When a neutral Ga vacancy defect (VGa) (site 5 of 5) in triclinic Ga5 In2 Sb7 (space group P1) (28-atom cell, chemical potentials of the pure elements) is calculated with PBEsol (remark: doubtful), the E_form is 1.93 eV. We ran r²SCAN+rVV10 on triclinic C30H38N6O2 (space group P-1) and found that its energy separation between the two highest valence bands is 0.55 eV. When Ta5Ru6Pd (space group Immm) is calculated with r2SCAN, the unscreened intraband plasma energy is 2.48 eV, the lowest principal unscreened plasma frequency is 2.10 eV, the ħω of the lowest plasmon is 16.36 eV, the solar absorptance of an opaque sample is 43 %, the T_lum (film thickness 10 nm) is 12 % and the spectral width of the hyperbolic regime is 0.00 eV. We ran r²SCAN+U on Ca2MnO4 (space group Pbam) and found that its Mn 3d PDOS per atom integrated over occupied states is 4.8, its band center ε_3d − E_VBM of occupied Mn states is -3.47 eV, its O 2p PDOS per atom integrated over occupied states is 5.2 and its band center ε_2p − E_VBM of occupied O states is -1.87 eV.